DFT results

formula & space group & theory & result \\
\hline
alpha-quartz germanium oxide & - & MS2 & cell volume 122.0 Å³; number of formula units Z 3; volume per atom 13.55 Å³ \\
CoSi2 & I4/mmm & LDA & cell volume 68.87 Å³; number of formula units Z 2; volume per atom 11.48 Å³ \\
Cs₂InPBr₆ & No. 123 & r2SCAN & cell volume (Z = 1) 339.5 Å³ \\
Sc2InAlN4 & Cmmm & PBE & cell volume (16 atoms) 178.9 Å³ \\
Cu₂HgSiSe₄ & No. 121 & PBEsol & cell volume (16 atoms) 352.7 Å³ \\
GeTeSe & No. 164 & r²SCAN+rVV10 & cell volume (12 atoms) 307.8 Å³; volume per atom 25.65 Å³ \\
CoPt₃Si₄ & No. 6 & SevenNet-l3i5 (machine-learned potential) & cell volume 115.2 Å³; number of formula units Z 1 \\
GeBN₂Cl & No. 63 & r²SCAN+rVV10 & cell volume 714.0 Å³; number of atoms in the cell 40 \\